1. LiCoF4 (space group Cmmm): PET-OMat, quasi-harmonic to first order, on a structure that the potential relaxed and DFT didn't mean linear thermal expansion at 300 K by a learned potential 33.1 10⁻⁶/K, mean Grüneisen parameter at 300 K by a learned potential 1.60, thermal pressure coefficient at 300 K by a learned potential 5.01 MPa/K, thermal expansion along a at 300 K by a learned potential 20.0 10⁻⁶/K, thermal expansion along b at 300 K by a learned potential 83.0 10⁻⁶/K, thermal expansion along c at 300 K by a learned potential -3.7 10⁻⁶/K
2. HfNb4SnC4 (space group R-3m): PET-OMAD, quasi-harmonic to first order (on a structure that the potential relaxed and DFT didn't) mean linear thermal expansion at 300 K by a learned potential 6.8 10⁻⁶/K, thermal expansion along a at 300 K by a learned potential 7.1 10⁻⁶/K, thermal expansion along b at 300 K by a learned potential 7.1 10⁻⁶/K, thermal expansion along c at 300 K by a learned potential 6.3 10⁻⁶/K
3. Nb5Al3B (space group P63/mcm): PET-OMAD, quasi-harmonic to first order, on a structure that the potential relaxed and DFT didn't mean linear thermal expansion at 300 K by a learned potential 5.7 10⁻⁶/K, mean linear thermal expansion from 300 to 1000 K by a learned potential 6.4 10⁻⁶/K, mean Grüneisen parameter at 300 K by a learned potential 1.10, thermal pressure coefficient at 300 K by a learned potential 2.55 MPa/K, thermal expansion along a at 300 K by a learned potential 4.5 10⁻⁶/K, thermal expansion along b at 300 K by a learned potential 4.5 10⁻⁶/K
4. CaOs4Sb12 skutterudite: a learned potential, quasi-harmonic to first order, on a structure that the potential relaxed and DFT didn't mean linear thermal expansion at 300 K by a learned potential 7.9 10⁻⁶/K, mean linear thermal expansion from 300 to 1000 K by a learned potential 8.1 10⁻⁶/K, mean Grüneisen parameter at 300 K by a learned potential 1.53, thermal pressure coefficient at 300 K by a learned potential 2.57 MPa/K, thermal expansion along a at 300 K by a learned potential 7.9 10⁻⁶/K, thermal expansion along b at 300 K by a learned potential 7.9 10⁻⁶/K
5. MgNb2Ni3P3 (space group Pnma): a learned potential, quasi-harmonic to first order, on a structure that the potential relaxed and DFT didn't mean linear thermal expansion at 300 K by a learned potential 9.7 10⁻⁶/K, mean linear thermal expansion from 300 to 1000 K by a learned potential 10.5 10⁻⁶/K, mean Grüneisen parameter at 300 K by a learned potential 1.96, thermal pressure coefficient at 300 K by a learned potential 5.53 MPa/K, thermal expansion along a at 300 K by a learned potential 9.6 10⁻⁶/K, thermal expansion along b at 300 K by a learned potential 10.1 10⁻⁶/K
6. Gd3TiBi5 (space group P63/mcm): a learned potential, quasi-harmonic to first order, on a structure that the potential relaxed and DFT didn't mean linear thermal expansion at 300 K by a learned potential 14.7 10⁻⁶/K, mean linear thermal expansion from 300 to 1000 K by a learned potential 14.9 10⁻⁶/K, mean Grüneisen parameter at 300 K by a learned potential 1.95, thermal pressure coefficient at 300 K by a learned potential 2.95 MPa/K, thermal expansion along a at 300 K by a learned potential 13.4 10⁻⁶/K, thermal expansion along b at 300 K by a learned potential 13.4 10⁻⁶/K
7. half-Heusler ScPtSb: PET-OMAD, quasi-harmonic to first order (on a structure that the potential relaxed and DFT didn't) mean linear thermal expansion at 300 K by a learned potential 9.1 10⁻⁶/K, mean linear thermal expansion from 300 to 1000 K by a learned potential 9.5 10⁻⁶/K, mean Grüneisen parameter at 300 K by a learned potential 1.69, thermal expansion along a at 300 K by a learned potential 9.1 10⁻⁶/K, thermal expansion along b at 300 K by a learned potential 9.1 10⁻⁶/K, thermal expansion along c at 300 K by a learned potential 9.1 10⁻⁶/K
8. NaZr3N4 (space group Pm-3m): a learned potential, quasi-harmonic to first order, on a structure that the potential relaxed and DFT didn't mean linear thermal expansion at 300 K by a learned potential 8.3 10⁻⁶/K, mean linear thermal expansion from 300 to 1000 K by a learned potential 9.5 10⁻⁶/K, mean Grüneisen parameter at 300 K by a learned potential 2.12, thermal pressure coefficient at 300 K by a learned potential 5.77 MPa/K, thermal expansion along a at 300 K by a learned potential 8.3 10⁻⁶/K, thermal expansion along b at 300 K by a learned potential 8.3 10⁻⁶/K
9. Ca3Zn6Ga5 (space group Immm): a learned potential, quasi-harmonic to first order, on a structure that the potential relaxed and DFT didn't mean linear thermal expansion at 300 K by a learned potential 21.6 10⁻⁶/K, mean Grüneisen parameter at 300 K by a learned potential 1.73, thermal pressure coefficient at 300 K by a learned potential 3.65 MPa/K, thermal expansion along a at 300 K by a learned potential 20.7 10⁻⁶/K, thermal expansion along b at 300 K by a learned potential 20.5 10⁻⁶/K, thermal expansion along c at 300 K by a learned potential 23.5 10⁻⁶/K
10. LuZrCo2Si6 (space group Amm2): a learned potential, quasi-harmonic to first order, on a structure that the potential relaxed and DFT didn't mean linear thermal expansion at 300 K by a learned potential 8.0 10⁻⁶/K, mean linear thermal expansion from 300 to 1000 K by a learned potential 8.9 10⁻⁶/K, mean Grüneisen parameter at 300 K by a learned potential 1.44, thermal pressure coefficient at 300 K by a learned potential 3.37 MPa/K, thermal expansion along a at 300 K by a learned potential 9.3 10⁻⁶/K, thermal expansion along b at 300 K by a learned potential 8.7 10⁻⁶/K
11. CaAgPb (space group P-62m): PET-OMAD, quasi-harmonic to first order (on a structure that the potential relaxed and DFT didn't) mean linear thermal expansion at 300 K by a learned potential 28.5 10⁻⁶/K, mean Grüneisen parameter at 300 K by a learned potential 2.71, thermal expansion along a at 300 K by a learned potential 9.3 10⁻⁶/K, thermal expansion along b at 300 K by a learned potential 9.3 10⁻⁶/K, thermal expansion along c at 300 K by a learned potential 66.9 10⁻⁶/K
12. La3TiSb5 (space group P63/mcm): a learned potential, quasi-harmonic to first order, on a structure that the potential relaxed and DFT didn't mean linear thermal expansion at 300 K by a learned potential 13.0 10⁻⁶/K, mean linear thermal expansion from 300 to 1000 K by a learned potential 13.3 10⁻⁶/K, mean Grüneisen parameter at 300 K by a learned potential 1.80, thermal pressure coefficient at 300 K by a learned potential 2.66 MPa/K, thermal expansion along a at 300 K by a learned potential 11.9 10⁻⁶/K, thermal expansion along b at 300 K by a learned potential 11.9 10⁻⁶/K
13. LaMg2Ag2 (space group I4/mmm): PET-MAD, quasi-harmonic to first order (on a structure that the potential relaxed and DFT didn't) mean linear thermal expansion at 300 K by a learned potential 16.4 10⁻⁶/K, mean Grüneisen parameter at 300 K by a learned potential 1.74, thermal expansion along a at 300 K by a learned potential 14.8 10⁻⁶/K, thermal expansion along b at 300 K by a learned potential 14.8 10⁻⁶/K, thermal expansion along c at 300 K by a learned potential 19.4 10⁻⁶/K
14. half-Heusler MgPtSb (space group F-43m): PET-OMAD, quasi-harmonic to first order (on a structure that the potential relaxed and DFT didn't) mean linear thermal expansion at 300 K by a learned potential 12.7 10⁻⁶/K, mean linear thermal expansion from 300 to 1000 K by a learned potential 13.2 10⁻⁶/K, mean Grüneisen parameter at 300 K by a learned potential 1.91, thermal expansion along a at 300 K by a learned potential 12.7 10⁻⁶/K, thermal expansion along b at 300 K by a learned potential 12.7 10⁻⁶/K, thermal expansion along c at 300 K by a learned potential 12.7 10⁻⁶/K
15. LuNiC2 (space group Amm2): a learned potential, quasi-harmonic to first order, on a structure that the potential relaxed and DFT didn't mean linear thermal expansion at 300 K by a learned potential 7.9 10⁻⁶/K, mean linear thermal expansion from 300 to 1000 K by a learned potential 9.2 10⁻⁶/K, mean Grüneisen parameter at 300 K by a learned potential 1.43, thermal pressure coefficient at 300 K by a learned potential 3.87 MPa/K, thermal expansion along a at 300 K by a learned potential 12.4 10⁻⁶/K, thermal expansion along b at 300 K by a learned potential 3.7 10⁻⁶/K
16. CaCu2Si2 (space group I4/mmm): PET-OMAD, quasi-harmonic to first order (on a structure that the potential relaxed and DFT didn't) mean linear thermal expansion at 300 K by a learned potential 15.9 10⁻⁶/K, thermal expansion along a at 300 K by a learned potential 29.7 10⁻⁶/K, thermal expansion along b at 300 K by a learned potential 29.7 10⁻⁶/K, thermal expansion along c at 300 K by a learned potential -11.6 10⁻⁶/K
17. Ca2Y2Sb3 (space group I213): a learned potential, quasi-harmonic to first order, on a structure that the potential relaxed and DFT didn't mean linear thermal expansion at 300 K by a learned potential 12.8 10⁻⁶/K, mean linear thermal expansion from 300 to 1000 K by a learned potential 13.1 10⁻⁶/K, mean Grüneisen parameter at 300 K by a learned potential 1.59, thermal pressure coefficient at 300 K by a learned potential 2.24 MPa/K, thermal expansion along a at 300 K by a learned potential 12.8 10⁻⁶/K, thermal expansion along b at 300 K by a learned potential 12.8 10⁻⁶/K
18. YRu2Si2 (space group I4/mmm): PET-OMat, quasi-harmonic to first order, on a structure that the potential relaxed and DFT didn't mean linear thermal expansion at 300 K by a learned potential 7.0 10⁻⁶/K, mean linear thermal expansion from 300 to 1000 K by a learned potential 7.6 10⁻⁶/K, mean Grüneisen parameter at 300 K by a learned potential 1.42, thermal pressure coefficient at 300 K by a learned potential 3.10 MPa/K, thermal expansion along a at 300 K by a learned potential 4.9 10⁻⁶/K, thermal expansion along b at 300 K by a learned potential 4.9 10⁻⁶/K
19. BaPt4Sn12 (space group Im-3): a learned potential, quasi-harmonic to first order, on a structure that the potential relaxed and DFT didn't mean linear thermal expansion at 300 K by a learned potential 9.8 10⁻⁶/K, mean linear thermal expansion from 300 to 1000 K by a learned potential 10.0 10⁻⁶/K, mean Grüneisen parameter at 300 K by a learned potential 1.57, thermal pressure coefficient at 300 K by a learned potential 2.58 MPa/K, thermal expansion along a at 300 K by a learned potential 9.8 10⁻⁶/K, thermal expansion along b at 300 K by a learned potential 9.8 10⁻⁶/K
20. Pd2Cd2In (space group P4/mbm): PET-OMAD, quasi-harmonic to first order (on a structure that the potential relaxed and DFT didn't) mean linear thermal expansion at 300 K by a learned potential 19.3 10⁻⁶/K, thermal expansion along a at 300 K by a learned potential -4.0 10⁻⁶/K, thermal expansion along b at 300 K by a learned potential -4.0 10⁻⁶/K, thermal expansion along c at 300 K by a learned potential 66.0 10⁻⁶/K
21. Ca4NiO6 (space group R-3c): a learned potential, quasi-harmonic to first order, on a structure that the potential relaxed and DFT didn't mean linear thermal expansion at 300 K by a learned potential 11.6 10⁻⁶/K, mean linear thermal expansion from 300 to 1000 K by a learned potential 13.3 10⁻⁶/K, mean Grüneisen parameter at 300 K by a learned potential 1.53, thermal pressure coefficient at 300 K by a learned potential 4.16 MPa/K, thermal expansion along a at 300 K by a learned potential 12.8 10⁻⁶/K, thermal expansion along b at 300 K by a learned potential 12.8 10⁻⁶/K
22. AcB2C2 (space group P4/mbm): PET-OMat, quasi-harmonic to first order (on a structure that the potential relaxed and DFT didn't) mean linear thermal expansion at 300 K by a learned potential 5.1 10⁻⁶/K, mean linear thermal expansion from 300 to 1000 K by a learned potential 6.6 10⁻⁶/K, mean Grüneisen parameter at 300 K by a learned potential 1.11, thermal expansion along a at 300 K by a learned potential 1.6 10⁻⁶/K, thermal expansion along b at 300 K by a learned potential 1.6 10⁻⁶/K, thermal expansion along c at 300 K by a learned potential 12.3 10⁻⁶/K
23. Sm3Er3Tl2 (space group Im-3m): a learned potential, quasi-harmonic to first order, on a structure that the potential relaxed and DFT didn't mean linear thermal expansion at 300 K by a learned potential 14.3 10⁻⁶/K, mean linear thermal expansion from 300 to 1000 K by a learned potential 14.4 10⁻⁶/K, mean Grüneisen parameter at 300 K by a learned potential 1.46, thermal pressure coefficient at 300 K by a learned potential 2.18 MPa/K, thermal expansion along a at 300 K by a learned potential 14.3 10⁻⁶/K, thermal expansion along b at 300 K by a learned potential 14.3 10⁻⁶/K
24. MgIrGe (space group Pnma): a learned potential, quasi-harmonic to first order, on a structure that the potential relaxed and DFT didn't mean linear thermal expansion at 300 K by a learned potential 10.9 10⁻⁶/K, mean Grüneisen parameter at 300 K by a learned potential 1.86, thermal pressure coefficient at 300 K by a learned potential 4.43 MPa/K, thermal expansion along a at 300 K by a learned potential 18.4 10⁻⁶/K, thermal expansion along b at 300 K by a learned potential 12.7 10⁻⁶/K, thermal expansion along c at 300 K by a learned potential 1.5 10⁻⁶/K